Calculations on PtMo3Ta4C2N4 (P-6m2, no. 187) with DFT (PBEsol) yield a net magnetic moment per f.u. of 0.00 μB. Calculations on Au2CsGe2 (I4/mmm, no. 139) with DFT (PBE) yield a net magnetic moment per f.u. of 0.00 μB. Calculations on langasite-type SnGa5La3O14 with r2SCAN+rVV10 yield a net magnetic moment per f.u. of 0.00 μB. Calculations on CrK2F6 (P-3m1, no. 164) with r2SCAN+rVV10 (remark: the magnetic order is undecided) yield a net magnetic moment per f.u. of 2.00 μB.